DFT results

Task: estimate the HSE06 result for the (100) InYO3 surface (Pnma, orthorhombic) (11.6 Å film).
Answer: E_surf 1.27 J/m²